Q: What does HSE06 give for Cd1 Mg5 S6 in No. 157?
A: The computed least direct gap is 4.07 eV, the density is 2.55 g/cm³ and the energy above competing phases is 11 meV/atom.

Task: estimate the HSE06 result for double perovskite Cs2LiLuCl6.
Answer: computed least direct gap 6.72 eV and computed band gap with spin-orbit coupling 6.64 eV

Q: What does HSE06 give for Cl2 F1 Gd1 in No. 15?
A: The computed least direct gap is 6.28 eV.

Q: What does HSE06 give for Ga16 S31 Sr8 in No. 1?
A: The computed least direct gap is 2.80 eV and the computed band gap with spin-orbit coupling is 2.80 eV.

Q: What does HSE06 give for Ba4Sr5Mn8GeO27 in R-3m?
A: The computed least direct gap is 3.80 eV.

Q: What does HSE06 give for F8 Li2 Rb1 Sn1 in No. 2?
A: The computed least direct gap is 4.37 eV and the computed band gap with spin-orbit coupling is 4.37 eV.

Q: What does HSE06 give for Cd1 Cu2 S2 Sn1 Te2 in No. 42?
A: The computed least direct gap is 0.56 eV, the computed band gap with spin-orbit coupling is 0.49 eV and the computed least direct gap with spin-orbit coupling is 0.49 eV.

Q: What does r2SCAN+rVV10 give for Na2SbBr5 in C2?
A: The computed least direct gap is 1.63 eV and the computed band gap with spin-orbit coupling is 1.52 eV.

Q: What does GW (G0W0@r2SCAN) give for SrTa4O11 in P6322?
A: The computed least direct gap is 5.54 eV, the quasiparticle weight at valence top is 0.77, the quasiparticle weight at conduction bottom is 0.80, the computed band gap with spin-orbit coupling is 5.21 eV and the computed least direct gap with spin-orbit coupling is 5.42 eV.

Q: What does HSE06 give for Cl6 K2 Na1 Ru1 in No. 12?
A: The computed least direct gap is 2.07 eV.

Q: What does r2SCAN+rVV10 give for TlIn2NpCl6 in C2/m?
A: The computed least direct gap is 1.69 eV and the computed band gap with spin-orbit coupling is 1.35 eV.

Task: estimate the CAM-B3LYP result for NdFeO3 in Pnma (on the r2SCAN+U structure) (remark: 4f levels left out).
Answer: computed least direct gap 6.72 eV
Measurements on NdFeO3 (Pnma) find an optical gap of 2.06 eV (orthorhombic).

Task: estimate the r2SCAN result for Ca1 Mg2 P2 in No. 164.
Answer: computed least direct gap 2.81 eV

Task: estimate the r2SCAN+U+rVV10 result for Br4 Cs2 Mn1 in No. 62.
Answer: computed least direct gap 4.14 eV

Task: estimate the HSE06 result for Mn1 O3 Ti1 in No. 63.
Answer: computed least direct gap 3.14 eV

Task: estimate the HSE06 result for La2Ni2O5 in C2/c.
Answer: computed least direct gap 3.28 eV